PET-OMat-S (machine-learned potential) predicts that AuGaTe2 [P-3m1, no. 164] has a cell volume V (Z = 1) of 102.9 Å³.
SevenNet-0 (machine-learned potential) gives HfZr4N5 [Immm] a unit cell volume (20 atoms) of 243.6 Å³.
SevenNet-l3i5 (machine-learned potential) gives Ti5NbNi6 [Immm, no. 71] a unit cell volume of 330.5 Å³, a number of atoms in the cell of 24 and a volume per atom of 13.77 Å³.
PET-OMat-S (machine-learned potential) predicts that ZrRh4Au4 [I4/mmm, no. 139] has a cell volume V of 293.8 Å³, a number of atoms in the cell of 18 and a volume per atom of 16.32 Å³.
HSE03 predicts that Sc2Mo2BC2 [P1] has a unit cell volume (14 atoms) of 186.3 Å³.
GFN1-xTB (tight binding) predicts that Pb3CdTe4 [Imma, no. 74] has a cell volume V (Z = 4) of 955.4 Å³.
r²SCANh gives Bi16Mg7PdO48 [Fmmm, no. 69] a cell volume (288 atoms) of 3652 Å³ and a volume per atom of 12.68 Å³.
OFR2 gives Rb2ZnSnTe4 [I-42m] a volume of the conventional unit cell of 546.7 Å³, a number of atoms in the cell of 16 and a volume per atom of 34.17 Å³.